DFT results

At the HSE06+D3(BJ) level, Pt₂TiS₂Se₄ (C2/m) shows a volume of 19.6 A^3/atom.